* TmYPd (001) surface in Pnma, no. 62: RPBE (remark: on (001), next to Tm and Y) energy of CH4's fragments side by side in RPBE -0.45 eV